First-principles data

Within r²SCAN, Ga5Al6SbAs10(010) (space group No. 44) is found to have a surface energy σ of 0.63 J/m^2. Within r²SCAN+rVV10, ordered YTe0.5S0.5 (space group No. 160) is found to have a D(EF) with spin-orbit interaction of 0.08 per eV per atom. Within r²SCAN, Sc6Al2ON (space group No. 225) is found to have an ωp of 3.28 eV, a root-mean-square Fermi velocity of 3.56 ×10⁵ m/s and a ρλ of 16.8 ×10⁻¹⁶ Ω m². Pd4Cu3Sn2 (space group No. 12) (+2% biaxial strain parallel to (100)) was studied in r²SCAN, where its cell parameter a equals 8.119 angstrom, its cell parameter along the b axis equals 4.158 angstrom, its c lattice constant equals 8.364 angstrom, its ρ_calc equals 10.27 g/cc, its average nearest-neighbour interatomic distance equals 2.635 angstrom and its shortest Sn–X distance (X in the first shell) equals 2.678 angstrom. dyscrasite (Ag3Sb) (space group No. 25) was studied in r²SCAN, where its ωp equals 6.15 eV, its root-mean-square Fermi velocity equals 10.2 ×10⁵ m/s, its ρλ equals 13.8 ×10⁻¹⁶ Ω m², its smallest principal plasma frequency equals 5.47 eV, its ħω_p (max) equals 6.76 eV and its resistivity–mean free path product along the best axis equals 11.6 ×10⁻¹⁶ Ω m². Within GGA-PBEsol, Ca2InGaN2 (space group P4mm) (at 9 GPa) is found to have a density of states within about 0.2 eV of the Fermi energy of 0.135 states/eV per atom. Within r²SCAN, alpha-SnWO4 is found to have a shortest W–O distance of 1.79 angstrom and a shortest Sn–O distance of 2.18 angstrom. Y5BS4 (space group No. 87) was studied in r²SCAN, where its B0 equals 92 GPa. Within r²SCAN, Bi5Se5S2 (space group C2/m) is found to have a B0 of 30 GPa. SrYO(BO3) (space group No. 62) (evaluated at temperature T = 600 K) was studied in r²SCAN, where its percentage ratio of third-order to harmonic forces under classical thermal sampling equals 19, its % of heat-carrying phonon scattering from 4ph processes equals 22 and its percentage contribution of tunneling to thermal conductivity equals 25. Ba2Nb2O7 (space group No. 12) was studied in r²SCAN, where its atomic volume equals 20.4 A^3/atom. Within SevenNet-l3i5 (machine-learned potential), PdCo4Ag (space group No. 216) (remark: without LO-TO splitting) is found to have a top zone-centre optical mode of 355 1/cm. Within r²SCAN+rVV10, PtSe4 (space group No. 14) is found to have a geometric thickness of one layer (without vdW radii) of 3.80 angstrom, a repeat distance per layer in the bulk of 6.64 angstrom and a shortest interlayer contact distance d_min of 3.34 angstrom. Within r²SCAN+rVV10 with HSE06 band edges, Pm-3m FeCo(110) on Imma SiB3(110) (remark: this method failed a lab check: a barrier's change between two metals on one substrate) is found to have an n-SBH of 0.92 eV and a p-SBH of 1.27 eV. a PdSb2(100)/TiN(100) stack was studied in r²SCAN+rVV10, where its interface separation energy equals 1.02 J/m^2, its shortest distance across the interface equals 2.85 angstrom and its work function of PdSb2 minus that of TiN equals 1.75 eV. WSnSSe3 (space group No. 8) was studied in rev-vdW-DF2, where its density of states within about 0.2 eV of the Fermi energy equals 0.313 states/eV per atom.